MnFe2Pd5 [Pbam] was studied in r2SCAN meta-GGA, where its volume of the conventional unit cell equals 230.6 Å³, its number of formula units Z equals 2 and its volume per atom equals 14.41 Å³.

GaHf4PC2 [#187] was studied in r2SCAN+SOC, where its cell volume equals 125.3 Å³ and its number of atoms in the cell equals 8.

Ti2AlN (titanium aluminum nitride) [#160] was studied in GGA-PBEsol, where its unit-cell volume (hexagonal axes, Z = 3) equals 154.6 Å³.

SrSbBr [#12] was studied in r2SCAN+rVV10, where its volume of the unit cell equals 361.3 Å³, its number of formula units Z equals 4 and its volume per atom equals 30.11 Å³.

Within r2SCAN+rVV10, Rb2Ag3InTe4 [P42/mcm] is found to have a cell volume V (20 atoms) of 625.4 Å³ and a volume per atom of 31.27 Å³.

Within r2SCAN meta-GGA, Al2MgSiC3 [#31] is found to have a cell volume V of 307.2 Å³, a number of formula units Z of 4 and a volume per atom of 10.97 Å³.

Within PET-MAD-S 1.6+D3(BJ) (machine-learned potential), WMoAs2Br2 [P3m1] is found to have a unit cell volume of 125.0 Å³, a number of formula units Z of 1 and a volume per atom of 20.83 Å³.

Within mBEEF, SrPdAs [I41md] is found to have a unit cell volume of 280.8 Å³ and a number of formula units Z of 4.

Within PET-OMAD-S (machine-learned potential), Ge9Si [#119] is found to have a volume of the conventional unit cell of 449.2 Å³ and a number of atoms in the cell of 20.

Within r2SCAN meta-GGA, La2IrS5 (lanthanum iridium sulfide) [#55] is found to have a cell volume of 342.6 Å³ and a number of atoms in the cell of 16.

MgSnO2 [P4mm] was studied in optB88-vdW, where its volume of the conventional unit cell equals 72.73 Å³ and its number of formula units Z equals 1.

Within r2SCAN meta-GGA, intermetallic La2Ag7Al3 [#10] is found to have a unit cell volume of 244.9 Å³ and a number of formula units Z of 1.

InBiO4 [Cmcm] was studied in SevenNet-0 (machine-learned potential), where its unit cell volume (Z = 4) equals 382.2 Å³.

Within GGA-PBE, Cd2SeS [#186] is found to have a cell volume V of 225.1 Å³, a number of formula units Z of 2 and a volume per atom of 28.14 Å³.

Within GGA-PBEsol, LuScN2 [R3m] is found to have a unit cell volume (hexagonal axes, Z = 12) of 578.8 Å³.

Within r2SCAN meta-GGA, Ca3AgO4 (calcium silver oxide) [#221] is found to have a unit-cell volume of 106.7 Å³ and a number of atoms in the cell of 8.

BaPb(BO3)2 [R-3] was studied in r2SCAN meta-GGA, where its cell volume V (hexagonal axes) equals 411.9 Å³, its number of atoms in the cell equals 30 and its volume per atom equals 13.73 Å³.

Co2PtNi2 [I4/mmm] was studied in EAM (force field), where its cell volume equals 116.3 Å³ and its number of atoms in the cell equals 10.

Within r2SCAN+rVV10, In2CdGeAs4 [#82] is found to have a volume of the conventional unit cell of 424.6 Å³ and a number of atoms in the cell of 16.

rock-salt CaTe [#225] was studied in optB88-vdW, where its unit cell volume equals 256.7 Å³, its number of formula units Z equals 4 and its volume per atom equals 32.09 Å³.

LuMoO4Cl [P-1] was studied in GGA-PBEsol, where its conventional cell volume equals 231.9 Å³ and its number of atoms in the cell equals 14.

Within r2SCAN+U+rVV10, VBr3 [C2/c] is found to have a conventional cell volume of 452.6 Å³ and a number of atoms in the cell of 16.

Ti8CN7 [#225] was studied in r2SCAN meta-GGA, where its cell volume V (Z = 4) equals 611.2 Å³ and its volume per atom equals 9.550 Å³.

Within r2SCAN meta-GGA, A15 Mo3Ge [#223] is found to have a unit cell volume of 120.5 Å³, a number of formula units Z of 2 and a volume per atom of 15.06 Å³.

S [C2/m] was studied in PET-MAD-S 1.6 (machine-learned potential), where its volume of the conventional unit cell (6 atoms) equals 119.0 Å³.

AlN (aluminum nitride) [#160] was studied in GAM, where its cell volume (hexagonal axes) equals 317.2 Å³ and its number of formula units Z equals 15.

Li4As3PSe8 [#8] was studied in r2SCAN meta-GGA, where its volume of the conventional unit cell equals 711.8 Å³ and its number of atoms in the cell equals 32.

Within GGA-PBEsol, L10 PdAu is found to have a unit cell volume (2 atoms) of 31.59 Å³.

InGaAlAs3 (indium gallium aluminum arsenide) [#156] was studied in r2SCAN meta-GGA, where its unit cell volume equals 147.9 Å³ and its number of atoms in the cell equals 6.

MoSeTe [#164] was studied in vdW-DF-cx, where its unit cell volume (6 atoms) equals 137.8 Å³.

Ru3OsSi4 [R-3m] was studied in r2SCAN meta-GGA, where its cell volume (hexagonal axes, 24 atoms) equals 298.6 Å³ and its volume per atom equals 12.44 Å³.

gillespite I (FeBaSi4O10) was studied in r2SCAN+U, where its conventional cell volume equals 922.9 Å³, its number of formula units Z equals 4 and its volume per atom equals 14.42 Å³.